Simulation summary

crystal  space group  theory  remark  result
LaZnGa4  No. 191  DFT-r2SCAN  -  cell volume (6 atoms) 117.9 Å³; volume per atom 19.65 Å³
Cs3MoBr6  P21/c  r2SCAN+U+rVV10  -  cell volume 793.6 Å³; number of atoms in the cell 20
InGaB2N4  No. 121  DFT (LDA)  -  cell volume 143.7 Å³; number of atoms in the cell 16
CdI2-type RhTe2  -  r2SCAN+rVV10  -  cell volume (Z = 1) 71.97 Å³
Pb3ZnSSe3  No. 8  HISS  -  cell volume 453.1 Å³; number of formula units Z 2
Ca4Ir4Ga2SiGe  No. 107  DFT-PBEsol  -  cell volume (24 atoms) 482.0 Å³
YAgTe2  No. 10  rMS-RPBEl  -  cell volume 253.6 Å³; number of atoms in the cell 8; volume per atom 31.70 Å³
Mo2GeSi3  No. 99  DFT-PBE  -  cell volume 84.21 Å³; number of formula units Z 1
A15 Nb3Sb  -  DFT-PBEsol  -  cell volume (Z = 2) 143.6 Å³
Sn2GeSi5  No. 156  HISS+SOC  -  cell volume (8 atoms) 187.7 Å³; volume per atom 23.47 Å³
RhAl5  No. 123  DFT-PBEsol  -  cell volume (Z = 1) 91.97 Å³
ScZrNi2  Cmmm  DFT-HSE06  -  cell volume (8 atoms) 128.0 Å³
Cs2ZnSn3Se8  No. 19  AM05  it relaxed far from the starting structure  cell volume 2007 Å³; number of atoms in the cell 56; volume per atom 35.84 Å³
RbVS2  No. 15  r2SCAN+rVV10  -  cell volume (32 atoms) 871.0 Å³; volume per atom 27.22 Å³
Sr2GaGeO6  No. 225  r2SCAN+rVV10  -  cell volume 454.4 Å³; number of atoms in the cell 40
RuRhNiIr  No. 35  PET-OMat-S (machine-learned potential)  -  cell volume (Z = 2) 110.4 Å³